{"compound": "orthorhombic Fe5B2", "space_group": "Cmmm", "method": "r2SCAN", "vibrational entropy at 50 K [J/(mol K)]": 3.5, "vibrational entropy at 100 K [J/(mol K)]": 23.8, "vibrational entropy at 200 K [J/(mol K)]": 81.9, "vibrational entropy at 298 K [J/(mol K)]": 131.6, "vibrational entropy at 600 K [J/(mol K)]": 238.0, "vibrational entropy at 1000 K [J/(mol K)]": 323.4}
{"compound": "tetragonal MoCr2Si", "space_group": "P4_2/mmc", "method": "r2SCAN", "hull distance [meV atom⁻¹]": 82, "cohesive energy per atom [eV atom⁻¹]": 4.47, "density of states at the Fermi energy [per eV per atom]": 0.57, "γ_bare [mJ/(mol K²)]": 5.36, "mass per unit volume [g/cc]": 7.27}
{"compound": "Zn2SeS", "space_group": "P-4m2", "system": "temperature: melting, phases: both", "method": "ab initio molecular dynamics (r²SCAN, at a learned potential's melting point)", "latent heat of fusion (AIMD) [kJ/mol]": 107.6, "DFT-MD solid-to-liquid volume change at Tm [%]": 21.5, "DFT-MD liquid density ρL at the computed Tm [g/cc]": 3.72, "AIMD mean atomic diffusivity in the liquid at the calculated Tm [10⁻⁵ cm²/s]": 2.1, "DFT-MD melt DOS(EF) at the computed melting point [per eV and atom]": 0.01, "AIMD crystal volume at the calculated melting temperature [Å3/atom]": 22.24}
{"compound": "hexagonal Hf5Ge4", "space_group": "P6_3/mcm", "method": "r2SCAN", "hull distance [meV atom⁻¹]": 28, "cohesive energy per atom [eV atom⁻¹]": 5.99, "density of states at the Fermi energy [per eV per atom]": 0.36, "γ_bare [mJ/(mol K²)]": 7.56, "mass per unit volume [g/cc]": 11.9, "formation energy E_f calculated with spin–orbit coupling (SOC) [eV atom⁻¹]": -0.735}
{"compound": "orthorhombic Sc2TaCo3", "space_group": "Cmmm", "method": "r2SCAN", "hull distance [meV atom⁻¹]": 0.0, "cohesive energy per atom [eV atom⁻¹]": 5.33, "density of states at the Fermi energy [per eV per atom]": 0.33, "γ_bare [mJ/(mol K²)]": 4.68, "mass per unit volume [g/cc]": 8.18, "formation energy E_f calculated with spin–orbit coupling (SOC) [eV atom⁻¹]": -0.303}
{"compound": "trigonal Ti3CrIn2C2", "space_group": "P3m1", "method": "r2SCAN", "hull distance [meV atom⁻¹]": 70, "cohesive energy per atom [eV atom⁻¹]": 5.29, "density of states at the Fermi energy [per eV per atom]": 0.29, "γ_bare [mJ/(mol K²)]": 5.44, "mass per unit volume [g/cc]": 6.37}
{"compound": "monoclinic RbHB2P2O9", "space_group": "P2_1/c", "method": "r2SCAN", "vibrational entropy at 50 K [J/(mol K)]": 26, "vibrational entropy at 100 K [J/(mol K)]": 66, "vibrational entropy at 200 K [J/(mol K)]": 142, "vibrational entropy at 298 K [J/(mol K)]": 213, "vibrational entropy at 600 K [J/(mol K)]": 388, "vibrational entropy at 1000 K [J/(mol K)]": 554}
{"compound": "rhombohedral Ba3Al(BO3)3", "space_group": "R-3", "method": "r2SCAN", "heat capacity at 50 K and constant volume [J/(mol K)]": 50, "heat capacity at 100 K and constant volume [J/(mol K)]": 122, "heat capacity at 200 K and constant volume [J/(mol K)]": 213, "heat capacity at 298 K and constant volume [J/(mol K)]": 267, "heat capacity at 600 K and constant volume [J/(mol K)]": 344, "heat capacity at 1000 K and constant volume [J/(mol K)]": 376}
{"compound": "tetragonal AgGa2Se4", "space_group": "P-42m", "method": "r²SCAN+rVV10", "hull distance [meV atom⁻¹]": 61, "cohesive energy per atom [eV atom⁻¹]": 3.34, "density of states at the Fermi energy [per eV per atom]": 0.48, "γ_bare [mJ/(mol K²)]": 7.98, "mass per unit volume [g/cc]": 5.37}
{"compound": "monoclinic Na3Ce2ThS6", "space_group": "C2/m", "method": "r2SCAN", "hull distance [meV atom⁻¹]": 32, "cohesive energy per atom [eV atom⁻¹]": 4.92, "density of states at the Fermi energy [per eV per atom]": 0.60, "γ_bare [mJ/(mol K²)]": 17.0, "mass per unit volume [g/cc]": 4.35, "formation energy E_f calculated with spin–orbit coupling (SOC) [eV atom⁻¹]": -2.018}
{"compound": "tetragonal BaAu6Al", "space_group": "P4/mmm", "method": "r2SCAN", "hull distance [meV atom⁻¹]": 87, "cohesive energy per atom [eV atom⁻¹]": 3.68, "density of states at the Fermi energy [per eV per atom]": 0.38, "γ_bare [mJ/(mol K²)]": 7.28, "mass per unit volume [g/cc]": 12.82, "formation energy E_f calculated with spin–orbit coupling (SOC) [eV atom⁻¹]": -0.407}
{"compound": "orthorhombic Ca2MgCo2", "space_group": "Immm", "method": "PBEsol+DMFT", "Sommerfeld coefficient γ [mJ/(mol K²)]": 41.890}
{"compound": "PtGe2", "space_group": "Pnnm", "method": "r2SCAN", "vibrational entropy at 50 K [J/(mol K)]": 12.0, "vibrational entropy at 100 K [J/(mol K)]": 38.4, "vibrational entropy at 200 K [J/(mol K)]": 79.8, "vibrational entropy at 298 K [J/(mol K)]": 107.7, "vibrational entropy at 600 K [J/(mol K)]": 158.4, "vibrational entropy at 1000 K [J/(mol K)]": 196.5}
{"compound": "Al2VCl8", "space_group": "C2/c", "method": "r²SCAN+U+rVV10", "heat capacity at 50 K and constant volume [J/(mol K)]": 81, "heat capacity at 100 K and constant volume [J/(mol K)]": 152, "heat capacity at 200 K and constant volume [J/(mol K)]": 218, "heat capacity at 298 K and constant volume [J/(mol K)]": 243, "heat capacity at 600 K and constant volume [J/(mol K)]": 265, "heat capacity at 1000 K and constant volume [J/(mol K)]": 271}
{"compound": "MoPt2Ag", "space_group": "P4/mmm", "method": "PBEsol+DMFT", "Sommerfeld coefficient γ [mJ/(mol K²)]": 6.304}
{"compound": "monoclinic Rh2SnGe", "space_group": "P2_1/c", "method": "r2SCAN", "hull distance [meV atom⁻¹]": 0.0, "cohesive energy per atom [eV atom⁻¹]": 5.06, "density of states at the Fermi energy [per eV per atom]": 0.43, "γ_bare [mJ/(mol K²)]": 4.04, "mass per unit volume [g/cc]": 9.80, "formation energy E_f calculated with spin–orbit coupling (SOC) [eV atom⁻¹]": -0.549}